DFT results

| Crystal | Symmetry | System | Functional | Result | experiment |
|---|---|---|---|---|---|
| NaSmO2 | Cccm | - | r²SCAN, harmonic | first phonon band gap edge ratio from r2SCAN (upper/lower, 1 when there is no gap) 1.07; r2SCAN-calculated energy of zero-point motion 48.5 meV atom⁻¹; r2SCAN vibrational entropy at 298 K 99.6 J/(mol K) | - |
| AlB2-type LuB2 | P6/mmm | - | DFT-PBEsol | lowest zone-center optical phonon frequency (negative if imaginary) 362.4 cm⁻¹; average linear CTE at 300 K 6.029 ppm/K; CTE perpendicular to c at 300 K 5.064 ppm/K; linear thermal expansion coefficient parallel to the c axis at 300 K 7.960 ppm/K; Gruneisen gamma at 300 K 1.261; C_p at 300 K 53.40 J/(mol K) | - |
| Rh2BeGe | Fm-3m | - | PBEsol, harmonic, at constant volume | harmonic lattice specific heat at 298 K computed with the PBEsol functional 90.8 J/(mol K) | - |
| CsTlI4 | I-4 | element: Cs | PBEsol, harmonic | ratio of upper to lower edge frequency of the lowest phonon band gap (PBEsol, 1 if no gap) 1.82; PBEsol zero-point energy 10.5 meV atom⁻¹; vibrational entropy at 298 K (PBEsol) 397.2 J/(mol K); harmonic lattice specific heat at 298 K computed with the PBEsol functional 148.2 J/(mol K); mean vibration frequency ⟨ω⟩ of cesium atoms with the PBEsol functional 28 cm⁻¹ | - |
| Th3P4-type Th3As4 | - | - | PBEsol, quasi-harmonic to first order, at constant pressure, with the electrons' part, if any | isobaric heat capacity C_p at 300 K (PBEsol) 170.8 J/(mol K) | - |
| h-ScN | P63/mmc | - | DFT-PBEsol | average linear CTE at 300 K 5.480 ppm/K; Gruneisen gamma at 300 K 1.202; C_p at 300 K 37.34 J/(mol K); standard entropy at 298.15 K 30.02 J/(mol K) | ScN (Fm-3m): heat capacity 37.1 J/(mol K) (298.15 K), standard entropy 29.7 J/(mol K) (298.15 K); ScN (face-centred cubic, Fm-3m): linear thermal expansion coefficient 8.4 10⁻⁶/K (293 to 1343 K) |
| Sr2Ac6O11 | R-3m | - | PET-MAD, harmonic (on a structure that the potential relaxed and DFT didn't) | upper-to-lower edge frequency ratio of the lowest phonon band gap (machine-learning potential, 1 if no gap) 1; vibrational zero-point energy calculated with a machine learning force field 42.5 meV atom⁻¹; vibrational entropy at 298 K from a machine-learning potential 555 J/(mol K); constant-volume heat capacity C_V at 298 K (MLIP, harmonic approximation) 418 J/(mol K) | - |
| YHg | Pm-3m | - | PET-OMAD-S (machine-learned potential) | average linear CTE at 300 K 16.45 ppm/K; Gruneisen gamma at 300 K 1.998; C_p at 300 K 50.54 J/(mol K); standard entropy at 298.15 K 100.10 J/(mol K) | - |
| CuGe2P3 | Imm2 | - | PBEsol, quasi-harmonic to first order, at constant pressure, with the electrons' part, if any | isobaric heat capacity C_p at 300 K (PBEsol) 132.6 J/(mol K) | CuGe2P3 (phase not stated): heat capacity 130 J/(mol K) (300 K) |
| alpha-tin (Sn) | - | under 2 GPa | DFT-PBEsol | average linear CTE at 300 K 2.736 ppm/K; Gruneisen gamma at 300 K 0.352; C_p at 300 K 24.11 J/(mol K); standard entropy at 298.15 K 43.54 J/(mol K) | Sn (I41/amd) at ambient pressure: Grüneisen parameter 2.11 (293 K); Sn (grey, Fd-3m) at ambient pressure: heat capacity 25.8 J/(mol K) (298 K); Sn (α (grey tin), Fd-3m) at ambient pressure: standard entropy 10.55 cal/(mol K); Sn (α, diamond, Fd-3m) at ambient pressure: linear thermal expansion coefficient 5.4 10⁻⁶/K |
| face-centered cubic technetium (Tc) | - | - | DFT (LDA) | average linear CTE at 300 K 7.750 ppm/K; Gruneisen gamma at 300 K 2.687; C_p at 300 K 25.03 J/(mol K); standard entropy at 298.15 K 34.65 J/(mol K) | Tc (P63/mmc): heat capacity 24 J/(mol K) (298 K); Tc (hcp, P63/mmc): linear thermal expansion coefficient 8.06 10⁻⁶/K |
| PaPtSn | F-43m | - | PBEsol, quasi-harmonic to first order, at constant pressure, with the electrons' part, if any | isobaric heat capacity C_p at 300 K (PBEsol) 76.8 J/(mol K) | - |